First-principles data

## CrPdO2 [No. 166]
r2SCAN+rVV10 results
energy of formation: -1.73 eV per atom

## CdPbLi2O4 [No. 121]
r2SCAN results
energy of formation: -1.46 eV per atom

## InAlBSb3 [Cm]
r2SCAN results
energy of formation: 0.07 eV per atom

## B3N2P [No. 156]
BEEF-vdW results
energy of formation: -0.42 eV per atom

## ZnLaO2 [No. 12]
r2SCAN results
energy of formation: -2.51 eV per atom

## Cs2Ga2O7B2 [No. 14]
r2SCAN results
energy of formation: -2.33 eV per atom

## KAsSe2 [No. 9]
SCAN results
energy of formation: -0.71 eV per atom

## CdRhPdZn [F-43m]
PBEsol results
energy of formation: -0.34 eV per atom

## MgIr2Sn2 [Pmmn]
rev-vdW-DF2 results
remark: doubtful: it includes the strain energy of another functional's geometry
energy of formation: -0.07 eV per atom

## Pt2Hf2S3Se5 [No. 8], isolated sheet, layer number N = 1
r2SCAN+D3(BJ) results
energy of formation: -0.89 eV per atom

## ErRbS2 [No. 194]
PET-OMat-S (machine-learned potential) results
energy of formation: -1.86 eV per atom

## Hg2Mg4S5Se [No. 156]
PET-OMat-S (machine-learned potential) results
energy of formation: -0.99 eV per atom

## FeTe2O5Br [No. 14]
r2SCAN+D4 results
energy of formation: -1.19 eV per atom

## HfO2 [Pbcn], no spin
HSE06 results
energy of formation: -3.62 eV per atom
experiment: HfO2 (phase not stated): formation enthalpy -1140 kJ/mol (298 K)

## Si5C3Sn2 [No. 44]
HSE06 results
energy of formation: 0.24 eV per atom

## cubic perovskite barium iridate
LDA results
energy of formation: -1.87 eV per atom

## GaPdNi [No. 62]
r2SCAN results
energy of formation: -0.45 eV per atom

## C8H10F3N3O4 [No. 1]
r2SCAN+rVV10 results
energy of formation: -0.67 eV per atom

## C8H9NO3 [No. 4]
r2SCAN+rVV10 results
energy of formation: -0.26 eV per atom

## Ac2ONI [No. 119]
r2SCAN+rVV10 results
energy of formation: -2.45 eV per atom

## Ba2NbO4 [I4/mmm]
SevenNet-0 (machine-learned potential) results
energy of formation: -2.75 eV per atom

## SnHf6Si [No. 200]
MS-PBEl results
energy of formation: -0.24 eV per atom

## SiO2 [I41/amd], started as I41/amd
MACE-MPA-0+D3(BJ) (machine-learned potential) results
energy of formation: -2.94 eV per atom
experiment: SiO2 (alpha, P3121): formation enthalpy -3.1471 eV/atom (298 K)

## spinel Cr2CuTe4
r2SCAN results
energy of formation: -0.40 eV per atom

## Mo2VB2 [No. 127]
LDA results
energy of formation: -0.61 eV per atom

## Ag2BaSiSe4 [No. 23]
HSE06 results
energy of formation: -0.93 eV per atom

## UMn2CeO8 [No. 82]
r2SCAN+U results
energy of formation: -2.69 eV per atom

## SnMn3 [No. 194]
HSE06, corrected for spin-orbit coupling results
energy of formation: -0.05 eV per atom

## Mg8RuZn2 [C2/m]
r2SCAN results
energy of formation: -0.02 eV per atom

## Sc4CTe2S [P2/m]
r2SCAN results
energy of formation: -1.39 eV per atom

## GaLiSi2O6 [No. 21]
r2SCAN results
energy of formation: -2.74 eV per atom

## Rh2YBa3O9 [No. 164]
r2SCAN results
energy of formation: -2.32 eV per atom